Simulation summary

Compound; Space group; System; Theory; Remark; Solution energy relative to the elemental solute [eV]
SrAg₄Sb₂; R-3m; dilute solid solution of aluminum; DFT (r2SCAN); "it replaces Ag; with a chemical potential of 0.0 eV for the replaced atom"; 0.53